Simulation summary

When Y2GaSbO7 in Imma is calculated with DFT-r2SCAN, the clamped-ion dielectric permittivity ε(∞) is 4.04, the ionic dielectric constant ε_ion is 15.6, the refractive index is 2.01, the optical anisotropy Δn is 0.028, the below-gap reflectance is 0.113 and the αel is 15.9 Å³ per formula unit.
We ran DFT-PBEsol on TaRuZnNi in Pmmm and found that its ρ(300 K) is 23.4 micro-ohm cm.
When cubic NiGe (nickel germanide) in Pm-3m, No. 221 is calculated with DFT-r2SCAN, the theoretical band gap is 0.00 eV.
We ran r2SCAN+SOC on valence-band holes in tetragonal Ba7SrTi8O24 (barium strontium titanium oxide) in I4mm, No. 107 and found that its thermopower S with 1e+18 carriers/cm³ at 900 K is 754 μV/K, its thermopower S with 1e+19 carriers/cm³ at 900 K is 555 μV/K, its thermopower S with 1e+20 carriers/cm³ at 900 K is 357 μV/K and its thermopower S with 1e+21 carriers/cm³ at 900 K is 164 μV/K.